Simulation summary

At the r2SCAN meta-GGA level, ILi₂O₆Sc (R3) shows an electrons per atom (filled shells, Sc 3d) of 1.2, a band centre from the valence band top (filled shells, Sc 3d) of -2.74 eV, an electrons per atom (filled shells, I 5p) of 1.4, a band centre from the valence band top (filled shells, I 5p) of -5.89 eV, an electrons per atom (filled shells, O 2p) of 5.0 and a band centre from the valence band top (filled shells, O 2p) of -2.01 eV.

At the r2SCAN+rVV10 level, Pd₂SbSr₂ (C2/c) shows a states at the Fermi level per eV per atom of its element (Sr 4d) of 0.32, a states at the Fermi level per eV per atom of its element (Pd 4d) of 0.24, a states at the Fermi level per eV per atom of its element (Sb 5s) of 0.023 and a states at the Fermi level per eV per atom of its element (Sb 5p) of 0.56.

According to r2SCAN with HSE06 band edges, a F atom occupying an O lattice site in CaO₅SiTi (C2/c) (site 4e at 0 0.07 0.25, in the growth that favours it most) (remark: further charges may be stable; Its formation energy is below zero at every Fermi level, so either the crystal takes up this defect in bulk, or a competing phase that would limit it isn't listed) has a formation energy with Fermi level in mid gap of -1.76 eV.

At the r2SCAN meta-GGA level, Mn₃Nb₂Zr₂ (P6/mmm) shows a bulk modulus of 114 GPa.

According to HSE06 with spin–orbit coupling, the GaN–In₀.₁₂₅Al₀.₄₃₇₅Ga₀.₄₃₇₅N heterointerface on GaN(0001) has an electron barrier from the first layer into the second of 0.113 eV, a computed first layer's gap of 3.223 eV and a computed second layer's gap of 3.548 eV.

According to r2SCAN+rVV10, TlBr4 (C2/m) has a computed band gap of 1.56 eV.

At the r2SCAN meta-GGA level, Cs₂F₆HgNa (Fm3̄m) shows a sizes of spin moments (with spin-orbit coupling, Hg) of 0.29 μB and a net spin moment (with spin-orbit coupling) of 0.97 μB per formula unit.

According to r2SCAN+rVV10, MgAl2Se2S2 (R-3m) (at 600 K) has a lattice thermal conductivity within one 100 nm grain (a) of 7.2 W/(m K), a lattice thermal conductivity within one 100 nm grain (b) of 7.2 W/(m K) and a lattice thermal conductivity within one 100 nm grain (c) of 0.69 W/(m K).

According to r2SCAN meta-GGA, C₂RhU₂ (I4/mmm) has a sizes of spin moments (with spin-orbit coupling, U) of 1.01 μB, a sizes of spin moments (with spin-orbit coupling, Rh) of 0.19 μB and a net spin moment (with spin-orbit coupling) of 2.41 μB per formula unit.

According to r2SCAN+rVV10, the C15 LuIr₂(110)/cubic InP(110) interface (remark: this method failed a lab check: work of separation) has a work of separation of 2.74 J/m².

At the r2SCAN with HSE06 band edges level, a Co atom occupying a Ba lattice site in B₂Ba₄N₄O (Cmce) (site 8f at 0 0.19 0.31) shows an emission width at 300 K (hole capture at charge -1) of 0.63 eV.

According to r2SCAN+U, MnO₆OsSb₂ (P2₁/c) has an electron density of states mass of 3.0 m_e, an effective density of conduction states at 300 K of 1.3e+20 per cm³, a distance to the next conduction band of its spin of 0.00 eV, a distance to the conduction bottom of the other spin of 1.39 eV, a hole mass of 1.7 m_e and a hole density of states mass of 1.9 m_e.

According to r2SCAN+U, Zn2NiO3 (P-3m1) has a magnetisation with spins free to turn of 0.00 T and a lead of the lowest order, collinear or not, over parallel spins of 2 meV per magnetic atom.

At the r2SCAN meta-GGA level, ordered ZnTe₀.₅Se₀.₅ (P4̄m2) shows a band gap's slope at 300 K (by thermal expansion) of -0.08 meV/K, a band gap's zero point shift (by thermal expansion) of -11 meV and a band gap's shift at 300 K (by thermal expansion) of -26 meV.

According to r2SCAN meta-GGA, As₂BaHfO₈ (C2/m) (at 4 GPa) has a lowest optical phonon at the zone centre (negative if imaginary) of 43.14 cm⁻¹, a mean electronic relative permittivity of 3.176 and a long-wavelength refractive index (mean over directions) of 1.782.

At the r2SCAN+rVV10 with HSE06 band edges level, Zr(0001) on LaScO3(100) (orthorhombic perovskite structure) shows an electron barrier of 1.44 eV.